Calculated properties

TaSiP (P4/nmm), lattice fixed to that of TaSiAs by DFT-PBEsol -> ρλ figure of merit for c-axis transport 31.13 10⁻¹⁶ Ω m²
Zr3CN2 (P-62m) by DFT-r2SCAN -> ρλ figure of merit for c-axis transport 7.274 10⁻¹⁶ Ω m²